Computed values

triclinic NaMg2(SO3)2(OH)·H2O (P-1) by r²SCAN+rVV10 → percent change in lattice parameter a per 1% change in volume 0.20, per cent change in b-axis length for a unit-cell volume change of 1 per cent 0.45, percentage change in lattice constant c for a volume change of 1% 0.20
tetragonal InPS4 (I-4) by DFT-r2SCAN → percent change in lattice parameter a per 1% change in volume 0.48, percentage change in lattice constant c for a volume change of 1% 0.05
hexagonal Hf3Cu4Si2 (P-62m) by DFT-r2SCAN → percent change in lattice parameter a per 1% change in volume 0.36, percentage change in lattice constant c for a volume change of 1% 0.28
LaPdP (P63/mmc) by DFT-r2SCAN → percent change in lattice parameter a per 1% change in volume 0.25, percentage change in lattice constant c for a volume change of 1% 0.50
Cr2GaC (P63/mmc) by DFT-r2SCAN → percent change in lattice parameter a per 1% change in volume 0.33, percentage change in lattice constant c for a volume change of 1% 0.35
orthorhombic Mn2Fe3Al3 (Immm) by DFT-r2SCAN → percent change in lattice parameter a per 1% change in volume 0.35, per cent change in b-axis length for a unit-cell volume change of 1 per cent 0.36, percentage change in lattice constant c for a volume change of 1% 0.28
rhombohedral BiSb3Te6 (R-3m) by r²SCAN+rVV10 → percent change in lattice parameter a per 1% change in volume 0.17, percentage change in lattice constant c for a volume change of 1% 0.67
tetragonal AgIn3P2Se2 (P-4m2) by r²SCAN+rVV10 → percent change in lattice parameter a per 1% change in volume 0.34, percentage change in lattice constant c for a volume change of 1% 0.33